DFT results

According to PBEsol+DMFT, Ru (ruthenium) has an electronic heat capacity coefficient γ of 2.184 mJ/(mol K²). When it is measured, the Sommerfeld coefficient is 2.8 mJ/(mol K²) (A3). At the PBEsol+DMFT level, B27-titanium monoboride (TiB) (-2.4% biaxial strain in the (010) plane) shows an electronic heat capacity coefficient γ of 2.578 mJ/(mol K²). In experiments on unstrained TiB (Pnma), the Sommerfeld coefficient is 2.96 mJ/(mol K²).